formula & symmetry & functional & result \\
\hline
Ag2MgSr2 & C2/c & r²SCAN & volume of the unit cell 588.6 Å³; number of formula units Z 4 \\
Ga3Al2P5 & R3m & PET-OMAD-S+D3(BJ) (machine-learned potential) & cell volume V (hexagonal axes) 591.5 Å³; number of atoms in the cell 30; volume per atom 19.72 Å³ \\